First-principles data

r2SCAN predicts that monoclinic SnIn2Sr2 in C2/m, #12 has an electrons per atom (filled shells, Sn 5p) of 3.3 and a band centre from the Fermi level (filled shells, Sn 5p) of -2.24 eV.

r2SCAN predicts that monoclinic SnPd2As in P2_1/c, #14 has an electrons per atom (filled shells, As 4s) of 1.7, a band centre from the Fermi level (filled shells, As 4s) of -11.41 eV, an electrons per atom (filled shells, As 4p) of 3.4 and a band centre from the Fermi level (filled shells, As 4p) of -4.05 eV.

r2SCAN predicts that orthorhombic In3Zr12Sb in Pmmm, #47 has an electrons per atom (filled shells, Zr 4d) of 3.1, a band centre from the Fermi level (filled shells, Zr 4d) of -1.44 eV, an electrons per atom (filled shells, In 5s) of 1.1, a band centre from the Fermi level (filled shells, In 5s) of -6.27 eV, an electrons per atom (filled shells, In 5p) of 2.6 and a band centre from the Fermi level (filled shells, In 5p) of -2.24 eV.

r2SCAN predicts that trigonal Ac2O2Se in P-3m1, #164 has an electrons per atom (filled shells, Ac 6d) of 1.3, a band centre from the valence band top (filled shells, Ac 6d) of -2.17 eV, an electrons per atom (filled shells, Ac 5f) of 0.4, a band centre from the valence band top (filled shells, Ac 5f) of -1.63 eV, an electrons per atom (filled shells, O 2p) of 4.7 and a band centre from the valence band top (filled shells, O 2p) of -2.07 eV.

r2SCAN gives monoclinic Zn3Pt2Mg2 in C2/m, #12 an electrons per atom (filled shells, Pt 5d) of 9.5, a band centre from the Fermi level (filled shells, Pt 5d) of -3.47 eV, an electrons per atom (filled shells, Zn 3d) of 10 and a band centre from the Fermi level (filled shells, Zn 3d) of -7.44 eV.

r2SCAN gives hexagonal Al3FeLa3Si2 in P-62m, #189 an electrons per atom (filled shells, La 5d) of 2.3, a band centre from the Fermi level (filled shells, La 5d) of -2.30 eV, an electrons per atom (filled shells, La 4f) of 0.2, a band centre from the Fermi level (filled shells, La 4f) of -1.53 eV, an electrons per atom (filled shells, Fe 3d) of 6.7 and a band centre from the Fermi level (filled shells, Fe 3d) of -2.30 eV.

r2SCAN gives tetragonal Sn4Au3Sr2Ge in P-4m2, #115 an electrons per atom (filled shells, Au 5d) of 9.7, a band centre from the Fermi level (filled shells, Au 5d) of -5.07 eV, an electrons per atom (filled shells, Sn 5s) of 1.6, a band centre from the Fermi level (filled shells, Sn 5s) of -7.47 eV, an electrons per atom (filled shells, Sn 5p) of 3.0 and a band centre from the Fermi level (filled shells, Sn 5p) of -3.18 eV.

r2SCAN predicts that tetragonal AcCsF4 in P4/mmm, #123 has an electrons per atom (filled shells, Cs 5p) of 5.9, a band centre from the valence band top (filled shells, Cs 5p) of -4.35 eV, an electrons per atom (filled shells, Ac 6d) of 0.8, a band centre from the valence band top (filled shells, Ac 6d) of -1.50 eV, an electrons per atom (filled shells, Ac 5f) of 0.4 and a band centre from the valence band top (filled shells, Ac 5f) of -0.91 eV.

r²SCAN+U gives trigonal MoBaTlF6 in P-31c, #163 an electrons per atom (filled shells, Tl 6s) of 1.9, a band centre from the valence band top (filled shells, Tl 6s) of -3.27 eV, an electrons per atom (filled shells, Tl 6p) of 0.4, a band centre from the valence band top (filled shells, Tl 6p) of -4.65 eV, an electrons per atom (filled shells, Ba 5p) of 5.9 and a band centre from the valence band top (filled shells, Ba 5p) of -11.84 eV.

r2SCAN predicts that orthorhombic YbCN2 in Pnma, #62 has an electrons per atom (filled shells, N 2p) of 3.9 and a band centre from the valence band top (filled shells, N 2p) of -6.81 eV.

r2SCAN gives hexagonal FeWB4 in P-6m2, #187 an electrons per atom (filled shells, W 5d) of 4.8, a band centre from the Fermi level (filled shells, W 5d) of -3.30 eV, an electrons per atom (filled shells, Fe 3d) of 6.7, a band centre from the Fermi level (filled shells, Fe 3d) of -2.68 eV, an electrons per atom (filled shells, B 2p) of 2.5 and a band centre from the Fermi level (filled shells, B 2p) of -4.63 eV.

r²SCAN+U+rVV10 gives monoclinic IrCoKCl6 in C2, #5 an electrons per atom (filled shells, K 3p) of 6.0, a band centre from the valence band top (filled shells, K 3p) of -12.71 eV, an electrons per atom (filled shells, Co 3d) of 7.2, a band centre from the valence band top (filled shells, Co 3d) of -3.77 eV, an electrons per atom (filled shells, Ir 5d) of 7.4 and a band centre from the valence band top (filled shells, Ir 5d) of -2.15 eV.

r²SCAN+U predicts that tetragonal NpTl2F6 in P4_2/mnm, #136 has an electrons per atom (filled shells, Np 5f) of 3.6, a band centre from the valence band top (filled shells, Np 5f) of -0.94 eV, an electrons per atom (filled shells, F 2p) of 5.5 and a band centre from the valence band top (filled shells, F 2p) of -3.82 eV.

r2SCAN predicts that tetragonal ZnRu5Sc2Si2 in P4/mbm, #127 has an electrons per atom (filled shells, Si 3p) of 2.7 and a band centre from the Fermi level (filled shells, Si 3p) of -4.21 eV.

r2SCAN predicts that rhombohedral Al6Ga3Zn2 in R-3m, #166 has an electrons per atom (filled shells, Zn 3d) of 9.9, a band centre from the Fermi level (filled shells, Zn 3d) of -7.96 eV, an electrons per atom (filled shells, Ga 4s) of 1.2, a band centre from the Fermi level (filled shells, Ga 4s) of -5.60 eV, an electrons per atom (filled shells, Ga 4p) of 2.0 and a band centre from the Fermi level (filled shells, Ga 4p) of -4.65 eV.

r2SCAN predicts that cubic Na3SbS3 in P2_13, #198 has an electrons per atom (filled shells, Sb 5s) of 1.7, a band centre from the valence band top (filled shells, Sb 5s) of -8.08 eV, an electrons per atom (filled shells, Sb 5p) of 2.6, an electrons per atom (filled shells, S 3p) of 5.0 and a band centre from the valence band top (filled shells, S 3p) of -1.57 eV.

r2SCAN predicts that orthorhombic MnV12Ge3 in Pmmm, #47 has an electrons per atom (filled shells, V 3d) of 4.0, a band centre from the Fermi level (filled shells, V 3d) of -1.63 eV, an electrons per atom (filled shells, Mn 3d) of 5.8, a band centre from the Fermi level (filled shells, Mn 3d) of -2.29 eV, an electrons per atom (filled shells, Ge 4s) of 1.3 and a band centre from the Fermi level (filled shells, Ge 4s) of -9.74 eV.

r2SCAN predicts that tetragonal GaPd6Fe in P4/mmm, #123 has an electrons per atom (filled shells, Ga 4p) of 2.0 and a band centre from the Fermi level (filled shells, Ga 4p) of -3.90 eV.

r2SCAN gives tetragonal AlCr4Ta5 in P4/mmm, #123 an electrons per atom (filled shells, Ta 5d) of 4.0, a band centre from the Fermi level (filled shells, Ta 5d) of -2.32 eV, an electrons per atom (filled shells, Cr 3d) of 5.2, a band centre from the Fermi level (filled shells, Cr 3d) of -1.58 eV, an electrons per atom (filled shells, Al 3p) of 2.4 and a band centre from the Fermi level (filled shells, Al 3p) of -3.50 eV.

r²SCAN+rVV10 gives orthorhombic UO2(NO3)2·6H2O in Cmc2_1, #36 an electrons per atom (filled shells, N 2p) of 1.8, a band centre from the valence band top (filled shells, N 2p) of -7.43 eV, an electrons per atom (filled shells, H 1s) of 0.4, a band centre from the valence band top (filled shells, H 1s) of -6.07 eV, an electrons per atom (filled shells, U 6d) of 1.7 and a band centre from the valence band top (filled shells, U 6d) of -3.00 eV.

r2SCAN gives xenotime-type LuAsO4 an electrons per atom (filled shells, As 4p) of 1.2, a band centre from the valence band top (filled shells, As 4p) of -4.48 eV, an electrons per atom (filled shells, O 2p) of 4.9 and a band centre from the valence band top (filled shells, O 2p) of -2.08 eV.

r2SCAN gives orthorhombic AgPt2Sr2 in Immm, #71 an electrons per atom (filled shells, Pt 5d) of 9.4, a band centre from the Fermi level (filled shells, Pt 5d) of -2.79 eV, an electrons per atom (filled shells, Ag 4d) of 9.9 and a band centre from the Fermi level (filled shells, Ag 4d) of -4.92 eV.

r2SCAN predicts that monoclinic Ga11PdCa in C2/m, #12 has an electrons per atom (filled shells, Pd 4d) of 9.2, a band centre from the Fermi level (filled shells, Pd 4d) of -3.99 eV, an electrons per atom (filled shells, Ga 4s) of 1.2, a band centre from the Fermi level (filled shells, Ga 4s) of -5.78 eV, an electrons per atom (filled shells, Ga 4p) of 2.0 and a band centre from the Fermi level (filled shells, Ga 4p) of -4.16 eV.

r²SCAN+rVV10 predicts that monoclinic C11H16BNO4 in P2_1, #4 has an electrons per atom (filled shells, O 2p) of 4.8, a band centre from the valence band top (filled shells, O 2p) of -3.14 eV, an electrons per atom (filled shells, N 2p) of 3.6 and a band centre from the valence band top (filled shells, N 2p) of -6.67 eV.